According to rev-vdW-DF2, h-BN (P63/mmc) (+1.5% shear strain between [0001] and [1-100]) (remark: doubtful: the differences between the cells may be largely numerical noise or rounding) has a wavenumber of the lowest-lying optical phonon at the Brillouin zone centre (negative if imaginary) of 81.74 cm-1.

According to HSE, a H(i)-Si(Ge) pair in Ge has a net magnetic moment of the defect with charge +1 of 0 Bohr magnetons and a net magnetic moment of the defect with charge -1 of 0 Bohr magnetons.

According to Boltzmann equation in r2SCAN+rVV10, with Cd's mass set to 200.6, Cd2 Mg1 Te3 (Cc, monoclinic) (temperature: 300, mass of: Cd, mass: 200.6) has a directionally averaged κL at 300 K from the r2SCAN phonon BTE with one element's mass altered of 2.39 W/(m·K), a r2SCAN Boltzmann-transport lattice thermal conductivity κl along the best-conducting direction at 300 K after mass substitution on one element of 2.66 W/(m·K), a minimum over directions of the lattice thermal conductivity κl at 300 K from r2SCAN Boltzmann transport with mass substitution on one element of 2.22 W/(m·K), a r2SCAN-BTE phonon thermal conductivity anisotropy factor (highest/lowest direction) at 300 K after changing the atomic mass of one element of 1.20, a direction-averaged κL at 300 K without isotope scattering (r2SCAN phonon BTE, modified atomic mass for one element) of 2.41 W/(m·K) and an average phonon linewidth-to-frequency ratio at 300 K from the r2SCAN Boltzmann transport equation with the mass of one element modified of 2.12 %.

At the HSE level, Cl4 Cs2 O2 U1 (C2/m, monoclinic) (biaxial ε∥ = +0.75%, (001) plane) shows a calculated bandgap energy of 4.23 eV.

According to r²SCAN, CaAu8Bi3 (R3m) has a shear modulus μ of 23.4 GPa, a Young's modulus of elasticity of 65.1 GPa, a negative ratio of transverse to axial strain of 0.39, a ρ of 14.4 g/cc, an incompressibility K of 101 GPa and an AU of 0.19.

At the r²SCAN level, Ni2 Si1 Ta3 (Fd-3m, cubic) shows a plasma energy ħω_p of 1.55 eV, a square root of the mean-square Fermi velocity of 1.42 ×10⁵ m/s and a bulk resistivity × electron mean free path of 31.1 ×10⁻¹⁶ Ω m².

At the r²SCAN level, Ca1 Ga2 O6 Sn1 (R3, rhombohedral) shows a number of electrons in occupied 4s states per Ga atom of 0.6, a mean energy of the filled gallium 4s states measured from the valence band edge of -5.51 eV, a number of electrons in occupied 4p states per Ga atom of 0.8, a mean energy of the filled gallium 4p states measured from the valence band edge of -3.19 eV, a number of electrons in occupied 5s states per Sn atom of 0.7 and a mean energy of the filled tin 5s states measured from the valence band edge of -5.85 eV.

At the rev-vdW-DF2 level, Nb3 S1 Se7 W1 (P3m1, trigonal) shows an electronic DOS in a window of about ±0.4 eV centered on the Fermi energy of 0.592 states/eV per atom.

According to vdW-DF3-opt1, zinc blende ZnS (F-43m, cubic) (under uniaxial strain of +2% in the [001] direction, other dimensions fixed) has a strain energy Es of 1.658 meV atom⁻¹ and a uniaxial stress (+ tensile, − compressive) of 2.067 GPa.

According to r²SCAN, As1 La1 Mg1 O6 Sr1 (R3, rhombohedral) has a formation energy per atom of -2.82 eV per atom.

At the r2SCAN+rVV10 level, the Mg4Ta2O9 (0001) [P-3c1]/GeO2 (101) [P42/mnm] interface shows a shortest interatomic distance across the interface of 2.03 Å.

At the r2SCAN+D3(BJ) level, Bi1 I2 O2 Y1 (P4mm, tetragonal) (biaxial ε∥ = +3%, (001) plane) shows an a-axis length of 4.073 Å, a unit-cell edge length c of 8.997 Å, a ρ of 6.495 g/cc, an average nearest-neighbour interatomic distance of 2.670 Å, a shortest center-to-vertex distance in the O coordination polyhedron of 2.278 Å and a maximum first-shell bond length around oxygen of 2.355 Å.

According to HSE, Cr1 K1 Te3 Zn1 (P21/m, monoclinic) has a calculated min. direct gap of 1.02 eV and a calculated Eg (with SOC) of 0.61 eV.

At the r²SCAN level, Ag1 Cd1 In1 S3 (Cm, monoclinic) shows a cell volume per atom of 24.9 Å³/atom.

At the r2SCAN+U level, Fe1 O6 Ru1 Sn1 (P42nm, tetragonal) shows a Fe atomic magnetic moment μ(Fe) of 3.97 Bohr magnetons and a Ru atomic magnetic moment μ(Ru) of -1.54 Bohr magnetons.

According to r²SCAN, Ir1 Rh1 Zr1 (P63/mmc, hexagonal) has an EFG tensor eigenvalue Vzz for Zr of 3.11 ×10²¹ V/m², a Zr-site field-gradient asymmetry parameter of 0.00, a modulus of the zirconium nuclear quadrupole coupling e²Qq/h of 13.2 MHz, a Zr NQR frequency ν_NQR (highest line) of 3.97 MHz, an EFG tensor eigenvalue Vzz for Rh of 12.3 ×10²¹ V/m² and a Rh-site field-gradient asymmetry parameter of 0.00.

At the GGA-PBEsol level, Ag1 Mn1 O2 (P2/c, monoclinic) (fixed NaMnO2 cell) shows a highest Gamma-point phonon wavenumber of the calculated cell of 616.4 cm-1 and a max. atomic spin moment ms of 3.098 Bohr magnetons.

At the r2SCAN+rVV10 level, RhSbS (P213) shows a formation energy per atom of -0.69 eV per atom.

At the HSE level, CsCuRhBr6 (C2) shows a largest sphere-integrated Cu moment magnitude of 0.61 Bohr magnetons.

At the r2SCAN + SOC level, p-type conduction in B1 Cl1 H4 Na2 O4 (P4/nmm, tetragonal) (remark: The holes are so heavy that they may hop rather than move in bands, which the calculation assumes) shows a S at carrier concentration 1e+18 cm⁻³ and T = 900 K of 812 uV/K, a S at carrier concentration 1e+19 cm⁻³ and T = 900 K of 613 uV/K, a S at carrier concentration 1e+20 cm⁻³ and T = 900 K of 414 uV/K and a S at carrier concentration 1e+21 cm⁻³ and T = 900 K of 214 uV/K.

At the r2SCAN + SOC level, Au2 Br3 Se1 (P-1, triclinic) shows a spin splitting of the valence band of 0.00 meV, a valence-band spin-splitting strength αv of 0.00 eV Å, a spin splitting of the conduction band of 0.00 meV and a spin-splitting parameter α of the conduction band of 0.00 eV Å.

According to SCAN+rVV10, Ca1 Ge2 Pt1 Si1 (I4mm, tetragonal) (biaxial ε∥ = +2.4%, (110) plane) has an electronic DOS in a window of about ±0.2 eV centered on the Fermi energy of 0.297 states/eV per atom, a strain energy Es of 9.341 meV atom⁻¹ and a mean in-plane stress σ∥ (positive = tensile) of 3.489 GPa.

According to PET-OMat-S (machine-learned potential), TiNbMoSi (P4mm) has a formation energy per atom of -0.37 eV per atom.

At the PBEsol + SOC level, Zr6RuSb2 (P-62m) shows a Tc (μ* = 0.10) of 7.4 K and a Tc (μ* = 0.16) of 4.4 K.